Computed values

When KTl3Mo2O8 [P-3m1] is calculated with r²SCAN, the energy offset between the first and second valence bands is 0.93 eV.
When Rb₂PoSe₄ [C2/m] is calculated with r2SCAN+rVV10, the energy offset between the first and second valence bands is 0.61 eV.
When CaGa2Te4 [Cccm] is calculated with r2SCAN+rVV10, the energy offset between the first and second valence bands is 0.00 eV.
We ran r2SCAN+rVV10 on C₈H₆Cl₃NO [Pc] and found that its energy offset between the first and second valence bands is 0.00 eV.